First-principles data

cubic Nb-Mn-Fe compound Nb8Mn5Fe3 (space group Pm-3m, no. 221) by SevenNet-l3i5 (machine-learned potential) => unit cell volume 230.2 Å³, number of formula units Z 1
rhombohedral CsO3Cl (space group R3m, no. 160) by SevenNet-0 (machine-learned potential) => unit cell volume (hexagonal axes) 320.5 Å³, number of atoms in the cell 15
monoclinic HfZrCl4Br4 (space group P2, no. 3) by PET-MAD-S 1.6+D3(BJ) (machine-learned potential) => unit cell volume 300.6 Å³, number of formula units Z 1
tetragonal LaAg5F8 (lanthanum silver fluoride) (space group I-4m2, no. 119) by DFT-HSE06 => unit cell volume (28 atoms) 443.7 Å³
orthorhombic Ti-Ni-Zn compound TiNi4Zn (space group Amm2, no. 38) by DFT-PBE => unit cell volume (Z = 2) 143.5 Å³
tetragonal Ba2TiTaO6 (barium titanium tantalum oxide) (space group P4/mmm, no. 123) by DFT-PBE => unit cell volume (Z = 1) 135.7 Å³, volume per atom 13.57 Å³
ilmenite-type MgSnO3 (space group R-3, no. 148) by vdW-DF-cx => unit cell volume (hexagonal axes) 342.6 Å³, number of atoms in the cell 30
Bi3AlO6 (space group R3) by DFT-PBE => unit cell volume (hexagonal axes) 438.8 Å³, number of formula units Z 3
TaNbC2 (space group P3m1) by DFT-PBEsol => unit cell volume (12 atoms) 131.6 Å³
Ti2MoN3 (space group Immm) by PET-OMat-S (machine-learned potential) => unit cell volume (12 atoms) 117.1 Å³, volume per atom 9.761 Å³
rhombohedral ZnGeTi2O6 (space group R3, no. 146) by DFT-PBE => unit cell volume (hexagonal axes) 341.2 Å³, number of atoms in the cell 30, volume per atom 11.37 Å³
Fe4PtNi3 (space group P4/mmm) by DFT-PBEsol => unit cell volume 91.65 Å³, number of formula units Z 1, volume per atom 11.46 Å³
tetragonal Pr2Zr2O5S2 (space group I4/mmm, no. 139) by PET-OMat-S (machine-learned potential) => unit cell volume (22 atoms) 393.6 Å³
Na5PuO6 (space group C2/m) by DFT-r2SCAN => unit cell volume 305.5 Å³, number of atoms in the cell 24, volume per atom 12.73 Å³
tetragonal RbCaInP2 (rubidium calcium indium phosphide) (space group P-4m2, no. 115) by PBEsol+D3(BJ) => unit cell volume (Z = 1) 158.1 Å³, volume per atom 31.62 Å³
rhombohedral BiSbTeSe2 (space group R3m, no. 160) by r2SCANh => unit cell volume (hexagonal axes, Z = 3) 463.5 Å³
monoclinic Hf6N5 (hafnium nitride) (space group C2/m, no. 12) by DFT-r2SCAN => unit cell volume 277.4 Å³, number of atoms in the cell 22
CuFeSe2 (space group P-42m) by revTPSS => unit cell volume 161.4 Å³, number of atoms in the cell 8
tetragonal BaSrZn2Si2 (barium strontium zinc silicide) (space group P4mm, no. 99) by DFT-PBEsol => unit cell volume 141.3 Å³, number of formula units Z 1
HgTe5 (space group P3221) by r2SCAN+rVV10 => unit cell volume (Z = 3) 599.2 Å³
trigonal In5AlP5As (space group P3m1, no. 156) by DFT-PBEsol => unit cell volume 299.4 Å³, number of formula units Z 1, volume per atom 24.95 Å³
monoclinic HfZrMoN2 (hafnium zirconium molybdenum nitride) (space group Cm, no. 8) by DFT-PBEsol => unit cell volume (Z = 4) 256.2 Å³
trigonal ZnSeF6 (space group P-31c, no. 163) by r2SCAN+rVV10 => unit cell volume 442.2 Å³, number of atoms in the cell 32
hexagonal MoSeTe (space group P-6m2, no. 187) by rev-vdW-DF2 => unit cell volume (12 atoms) 276.1 Å³